{"formula": "PtAg", "sg": "P4/mmm, #123", "xc": "EAM (force field)", "remark": "doubtful: the cell and its end members may not have kept one structure", "mixing energy relative to Pt and Ag in the Fm-3m structure [meV per atom]": 241.3}